First-principles data

Task: estimate the r²SCAN+rVV10 with HSE06 band edges result for Nb3Si2 (110) [P4/mbm] on top of Sb2S3 (100) [Pnma] (remark: this method failed a lab check: a barrier's change between two metals on one substrate).
Answer: Schottky barrier Φn 0.77 eV and Schottky barrier Φp 1.01 eV

Q: What does r²SCAN+U give for Ca(VO)2(PO4)2 [Fdd2] (at 300 K)?
A: The lattice contribution to the thermal conductivity is 3.6 W m-1 K-1, the lattice thermal conductivity κ_pure of isotopically pure material is 3.6 W m-1 K-1, the lattice contribution to the thermal conductivity with 100 nm grains is 2.8 W m-1 K-1, the lattice contribution to the thermal diffusivity is 1.5 mm²/s, the volumetric specific heat at constant volume is 2.48 MJ/(m³ K) and the anharmonic linewidth/frequency (heat-capacity-weighted, %) is 2.3.